Computed values

| Crystal | Symmetry | Case | Method | Remark | Result |
|---|---|---|---|---|---|
| SrFe4O7 | C2/c | - | r2SCAN+U | - | density 3.94 g/cc; energy relative to the most stable decomposition products 32 meV per atom |
| Y3ZrZn4 | P4/mmm | (201) face, Zn-terminated, with Zn, Zn and Zn beneath | r2SCAN meta-GGA | - | work function Φ 4.02 eV |
| Y3Hf3N7 | Cmcm | - | r2SCAN+rVV10 | - | calculated energy gap 0.67 eV |
| ZrTi3Ge4O12 | I4mm | - | HSE06 hybrid DFT | - | calculated energy gap 2.68 eV |
| Ba2Ag6In | P-3m1 | - | TM | - | ΔH_f -0.12 eV per atom |
| HgGaBr4 | P-1 | at 6 GPa | optB88-vdW | without LO-TO splitting | highest optical phonon frequency at Γ 297 cm⁻¹ |
| BaZn2GaAl | I-4m2 | - | r2SCAN meta-GGA | - | mean atoms-in-molecules (AIM) basin volume for Ba 26.1 Å3; mean atoms-in-molecules (AIM) basin volume for Zn 22.0 Å3; mean atoms-in-molecules (AIM) basin volume for Ga 22.2 Å3; mean atoms-in-molecules (AIM) basin volume for Al 18.0 Å3 |
| CaNiAgGe | P4/nmm | - | r2SCAN meta-GGA | - | average Bader charge of Ca 1.39 e; average Bader charge of Ni -0.32 e; average Bader charge of Ag -0.44 e; average Bader charge of Ge -0.63 e |
| KCdPuTe3 | Cmcm | - | HSE06 hybrid DFT | - | calculated energy gap 1.66 eV |
| Pd8PtGe2 | C2/m | - | r2SCAN meta-GGA | - | distance between the nearest palladium and germanium atoms 2.43 angstrom; distance between the nearest palladium and platinum atoms 2.65 angstrom |
| monoclinic HfO2 | - | Nb_Hf–Sc_Hf | r2SCAN meta-GGA | - | E(d = 4.54 Å) − E(nearest pair) for q = 0 (lowest found) 0.13 eV |
| Ta4GeB | P4/mcc | - | r2SCAN meta-GGA | - | mean imaginary relative permittivity ε″ due to interband transitions in the 800–2500 nm range 31.9; mean absorption cross section per unit volume of a small sphere in water at wavelengths from 700 to 1350 nm 4.5 μm² per μm³; mean absorption cross section per unit volume of a small sphere in water at wavelengths from 400 to 700 nm 11.1 μm² per μm³ |
| ZrIrCuAl | F-43m | - | DFT (PBEsol) | - | volume 15.3 Å³/atom |
| CuCd(AsO4)(OH) | Pnma | - | r2SCAN+U | - | EFG tensor eigenvalue V_zz for H 3.03 ×10²¹ V/m²; EFG asymmetry parameter η at the H site 0.02; H NQCC (absolute value) 0.209 MHz; highest H NQR frequency 0.158 MHz; EFG tensor eigenvalue V_zz for As 5.52 ×10²¹ V/m²; EFG asymmetry parameter η at the As site 0.09 |
| Sc3Co2Ru | P4/mmm | - | r2SCAN meta-GGA | - | ε_2 at 3 eV excluding the intraband (Drude) term 15; ε_2 at 5 eV excluding the intraband (Drude) term 13 |
| Sc12Cu6In | Im-3 | - | r2SCAN meta-GGA | - | number of interstitial electrons per formula unit 0.91 |